First-principles data

Al5PAs4 (Imm2) | PBE | unit cell volume 459.4 Å³ | number of formula units Z 2 | volume per atom 22.97 Å³
Y3Fe (Pnma) | r²SCAN | unit cell volume 437.6 Å³ | number of formula units Z 4
CsScZr2N4 (P63/mmc) | r2SCAN+rVV10 | unit cell volume (Z = 2) 230.4 Å³
NaV5Nb4O18 (Cm) | PBE+U | unit cell volume (56 atoms) 640.6 Å³
Ag2MgGeSe2Te2 (C2) | PBEsol | unit cell volume (16 atoms) 448.6 Å³ | volume per atom 28.04 Å³
NaTl2PSe4 (I-42m) | r2SCAN+rVV10 | unit cell volume 437.4 Å³ | number of atoms in the cell 16
Zr4RuRh (P4/mmm) | PET-OMAD-S (machine-learned potential) | unit cell volume 110.9 Å³ | number of atoms in the cell 6
MgVGe (P4/nmm) | LDA | unit cell volume (Z = 2) 95.33 Å³
HfSi (Cmcm) | PET-MAD-S 1.6 (machine-learned potential) | unit cell volume 135.3 Å³ | number of atoms in the cell 8
S (C2/c) | HSE06+D3 | unit cell volume 216.6 Å³ | number of atoms in the cell 8
hexagonal-diamond Ge (P63/mmc) | PBE | unit cell volume 98.42 Å³ | number of atoms in the cell 4 | volume per atom 24.60 Å³
MgHgTe2 (R3m) | r²SCAN | unit cell volume (hexagonal axes) 415.4 Å³ | number of atoms in the cell 12 | volume per atom 34.62 Å³
RaNiBr6 (R-3m) | PET-MAD-S 1.6 (machine-learned potential) | unit cell volume (hexagonal axes, 24 atoms) 734.9 Å³ | volume per atom 30.62 Å³
WGe2 (I4/mmm) | PET-OMAD-S (machine-learned potential) | unit cell volume (Z = 2) 89.41 Å³ | volume per atom 14.90 Å³
K2NiH4 (I4/mmm) | HSE06 | unit cell volume 245.2 Å³ | number of formula units Z 2 | volume per atom 17.51 Å³
Ca2LaNbO6 (R3) | PBEsol | unit cell volume (hexagonal axes, 30 atoms) 423.9 Å³ | volume per atom 14.13 Å³